First-principles data

[DFT-r2SCAN] Na₈P₈O₂₄·6H₂O (P-1): energy offset between the first and second valence bands = 0.02 eV
[r2SCAN+rVV10] Br₃Cs₂FPd (Amm2): energy offset between the first and second valence bands = 0.09 eV
[DFT-r2SCAN] F₃NaPb (R3c): energy offset between the first and second valence bands = 0.11 eV
[DFT-r2SCAN] Nb₄O₁₅Sr₅ (P-3m1): energy offset between the first and second valence bands = 0.00 eV
[DFT-r2SCAN] Cs2Na3TlO4 (P21/c): energy offset between the first and second valence bands = 0.00 eV
[r2SCAN+rVV10] BBr₂H₂N (Cmc2₁): energy offset between the first and second valence bands = 0.48 eV
[r2SCAN+rVV10] BaPt₂Se₃ (P4₁2₁2): energy offset between the first and second valence bands = 0.00 eV
[r2SCAN+rVV10] Cl₄Fr₂I₂Pd (I4/mmm): energy offset between the first and second valence bands = 0.00 eV
[DFT-r2SCAN] LiN₇P₄ (Pmn2₁): energy offset between the first and second valence bands = 0.00 eV
[DFT-r2SCAN] AsBiMgO₅ (P-1): energy offset between the first and second valence bands = 0.38 eV
[r2SCAN+rVV10] Rb₃S₄Ta (Pnma): energy offset between the first and second valence bands = 0.00 eV
[DFT-r2SCAN] Ag₂LiPSe₄ (I-4): energy offset between the first and second valence bands = 0.50 eV
[r2SCAN+rVV10] Br₂H₂Si (Fdd2): energy offset between the first and second valence bands = 0.00 eV
[r2SCAN+rVV10] Ag₂Cl₆RbTl (R3): energy offset between the first and second valence bands = 0.00 eV
[DFT-r2SCAN] NaAlSiO4 (Pca21): energy offset between the first and second valence bands = 0.00 eV
[r2SCAN+rVV10] OTeZr (P4/nmm): energy offset between the first and second valence bands = 0.00 eV